| Compound | Symmetry | Functional | Result |
|---|---|---|---|
| ZrAu6Zn | C2/m | DFT-r2SCAN | resistivity times mean free path along worst axis 28.8 ×10⁻¹⁶ Ω m² |
| BaAgAuGa₂ | No. 44 | DFT-r2SCAN | resistivity times mean free path along worst axis 23.6 ×10⁻¹⁶ Ω m² |
| NbRhGa₂ | No. 123 | DFT-r2SCAN | resistivity times mean free path along worst axis 13.2 ×10⁻¹⁶ Ω m² |
| Y2Rh5CuB2 | P4/mbm | DFT-r2SCAN | resistivity times mean free path along worst axis 28.3 ×10⁻¹⁶ Ω m² |
| ScMgZr₂O | No. 123 | DFT-r2SCAN | resistivity times mean free path along worst axis 20.4 ×10⁻¹⁶ Ω m² |
| HfTaMo₁₄ | No. 65 | DFT-r2SCAN | resistivity times mean free path along worst axis 9.63 ×10⁻¹⁶ Ω m² |
| La₂Rh₃Ir | No. 166 | DFT-r2SCAN | resistivity times mean free path along worst axis 20.0 ×10⁻¹⁶ Ω m² |
| Sc3Ni2Ga7 | Cmmm | DFT-r2SCAN | resistivity times mean free path along worst axis 28.7 ×10⁻¹⁶ Ω m² |
| YAg₂Sn₂ | No. 139 | DFT-r2SCAN | resistivity times mean free path along worst axis 26.6 ×10⁻¹⁶ Ω m² |
| Ta₅Mn₆Al | No. 71 | DFT-r2SCAN | resistivity times mean free path along worst axis 30.3 ×10⁻¹⁶ Ω m²; spin polarisation of current -43 % |
| CdPdRh₂O₆ | No. 65 | DFT-r2SCAN | resistivity times mean free path along worst axis 54.5 ×10⁻¹⁶ Ω m²; spin polarisation of current -23 % |
| Y₃Rh₈Pd | No. 160 | DFT-r2SCAN | resistivity times mean free path along worst axis 14.0 ×10⁻¹⁶ Ω m²; spin polarisation of current 15 % |